Calculated properties

We ran r2SCAN on La$_{6}$IrIn$_{2}$ (#189) and found that its ΔH$_{f}$ is -0.54 eV/atom.
We ran revPBE on half-Heusler MnPtSn (#216) and found that its ΔH$_{f}$ is -0.35 eV/atom.
When Sc3Zr2Co2 (C2/m) is calculated with r2SCAN, the ΔH$_{f}$ is -0.14 eV/atom.
When GeBi$_{2}$Te$_{4}$ (#166) is calculated with LDA, the ΔH$_{f}$ is -0.16 eV/atom. When GeBi2Te4 (R-3m) is measured, the formation enthalpy is -114 kJ/mol.
When Pt$_{4}$Te$_{4}$SSe$_{3}$ (#8) is calculated with TM (remark: doubtful: it includes the strain energy of another functional's geometry), the ΔH$_{f}$ is -0.31 eV/atom.
When Tl$_{7}$CaCd$_{12}$Te$_{8}$F$_{17}$ (#44) is calculated with r2SCAN+rVV10, the ΔH$_{f}$ is -1.71 eV/atom.
When Ca$_{2}$Sc$_{4}$P$_{3}$O$_{2}$ (#139) is calculated with r2SCAN, the ΔH$_{f}$ is -2.10 eV/atom.
We ran r2SCAN on KAg$_{2}$GaF$_{6}$ (#14) and found that its ΔH$_{f}$ is -2.27 eV/atom.
We ran BEEF-vdW on Rh$_{2}$PtNiAl$_{4}$ (#166) and found that its ΔH$_{f}$ is -0.90 eV/atom.
We ran r2SCAN on FeCo$_{6}$Ga$_{3}$ (#11) and found that its ΔH$_{f}$ is -0.15 eV/atom.
We ran r2SCAN on Ba$_{4}$Sr$_{2}$Au (#12) and found that its ΔH$_{f}$ is -0.27 eV/atom.
We ran HSE06 on Hf$_{4}$MoGa (#124) and found that its ΔH$_{f}$ is -0.13 eV/atom.